formula  symmetry  method  result
trigonal LaIr<sub>2</sub>O<sub>6</sub>  P-31m  r2SCAN  cell volume V (9 atoms) 122.7 Å³
monoclinic La<sub>8</sub>Ni<sub>5</sub>B<sub>12</sub>  C2/m  PBE  cell volume V 858.0 Å³; number of formula units Z 2
Ba2BiGa11O20  Cm  r2SCAN  cell volume V (Z = 2) 895.6 Å³
triclinic B<sub>4</sub>H<sub>4</sub>S<sub>6</sub>  P1  r2SCAN  cell volume V (14 atoms) 269.1 Å³
BaSrGa2Ge2  P63/mmc  r2SCAN  cell volume V 316.7 Å³; number of formula units Z 2; volume per atom 26.39 Å³
orthorhombic V<sub>6</sub>Mo<sub>5</sub>Ir  Immm  r2SCAN  cell volume V (24 atoms) 339.6 Å³
cubic Au  Fm-3m  PBE  cell volume V 71.52 Å³; number of atoms in the cell 4
orthorhombic RuCoNi<sub>2</sub>PtAl<sub>5</sub>  Amm2  PBE  cell volume V (20 atoms) 257.3 Å³
stishovite (SiO<sub>2</sub>)  P4<sub>2</sub>/mnm  AM05  cell volume V 47.40 Å³; number of atoms in the cell 6
rhombohedral Mg<sub>2</sub>SnSiO<sub>6</sub>  R3  MACE-MPA-0 (machine-learned potential)  cell volume V (hexagonal axes, 30 atoms) 310.5 Å³; volume per atom 10.35 Å³
monoclinic NbV<sub>2</sub>Al<sub>3</sub>  C2/m  PET-OMAD-S (machine-learned potential)  cell volume V 176.8 Å³; number of atoms in the cell 12
CaCePd2As2  Pmma  PET-OMat-S (machine-learned potential)  cell volume V (Z = 2) 255.7 Å³; volume per atom 21.31 Å³
Lu2RuB6  Pbam  r2SCAN  cell volume V (36 atoms) 365.0 Å³
GaAlNAs  R3m  PBE  cell volume V (hexagonal axes, Z = 3) 194.8 Å³; volume per atom 16.23 Å³
rhombohedral Cd<sub>5</sub>S<sub>2</sub>SeTe<sub>2</sub>  R3m  PBEsol  cell volume V (hexagonal axes) 871.8 Å³; number of formula units Z 3; volume per atom 29.06 Å³
In9O8  Fm-3m  r2SCAN  cell volume V (68 atoms) 1185 Å³